First-principles data

formula  method  conventional cell volume [Å³]  number of formula units Z  volume per atom [Å³]
monoclinic Ga₂S₃  PET-OMAD-S (machine-learned potential)  423.8  4  21.19